When AuRuF₆ in No. 166 is calculated with DFT-r2SCAN (remark: another spin order may be lower), the total spin moment per formula unit is 3.00 μB.

When KAsF₆ in No. 149 is calculated with r2SCAN+rVV10, the total spin moment per formula unit is 0.00 μB.